Compound  Space group  Method  Width of hyperbolic range [eV]  Mean interband ε2 from 800 to 2500 nm
orthorhombic AgBa$_4$Te$_3$  Pmmm, No. 47  r2SCAN+rVV10  0.01  1.8